Calculated properties

formula  symmetry  theory  electron density of states mass [m_e]  effective density of conduction states at 300 K [per cm³]  distance to the next conduction band [eV]  hole mass [m_e]  hole density of states mass [m_e]  effective density of valence states at 300 K [per cm³]
K2AlP2S7  C2/m  r2SCAN+rVV10  2.4  9.6e+19  0.50  1.4  2.9  1.3e+20